DFT (r2SCAN) predicts that YMgPdZn intermetallic in F-43m, no. 216 has an E_above_hull of 64 meV atom⁻¹, a cohesive energy per atom of 3.40 eV/atom, a DOS at EF of 0.56 per eV per atom, a bare Sommerfeld coefficient of 5.24 mJ/(mol K²) and a crystallographic density Dx of 6.12 g cm⁻³.

DFT (r2SCAN) gives Ni2SbTe in P-6m2, no. 187 an E_above_hull of 42 meV atom⁻¹, a cohesive energy per atom of 3.73 eV/atom, a DOS at EF of 0.59 per eV per atom, a bare Sommerfeld coefficient of 5.56 mJ/(mol K²), a crystallographic density Dx of 8.60 g cm⁻³ and a formation energy with SOC of -0.191 eV/atom.

DFT (r2SCAN) predicts that Cu2Si (copper silicide) in Cmmm, no. 65 has an E_above_hull of 105 meV atom⁻¹, a cohesive energy per atom of 4.11 eV/atom, a DOS at EF of 0.26 per eV per atom, a bare Sommerfeld coefficient of 1.80 mJ/(mol K²) and a crystallographic density Dx of 7.21 g cm⁻³.

DFT (r2SCAN) predicts that Sr2Mg3In4 in Cmce has an E_above_hull of 68 meV atom⁻¹, a cohesive energy per atom of 2.39 eV/atom, a DOS at EF of 0.52 per eV per atom, a bare Sommerfeld coefficient of 11.07 mJ/(mol K²) and a crystallographic density Dx of 4.69 g cm⁻³.